Simulation summary

According to r2SCAN, ordered Hf<sub>0.5</sub>Ti<sub>1.5</sub>Ni (space group No. 63) has a density of states at the Fermi energy of 0.88 per eV per atom.
At the r2SCAN level, Fr<sub>3</sub>Li<sub>2</sub>F<sub>5</sub> (space group No. 42) shows a nearest-neighbour Li–F distance of 1.84 Å and a nearest-neighbour Fr–F distance of 3.00 Å.
According to r²SCAN+rVV10, Sr<sub>8</sub>P<sub>2</sub>N<sub>3</sub> (space group No. 12) has an E<sub>f</sub> of -0.90 eV atom⁻¹.
At the r²SCAN+D3(BJ) level, HfTiS4 (space group C2/m) shows a mean bond length between the S site and its 3 nearest neighbours of 2.478 Å.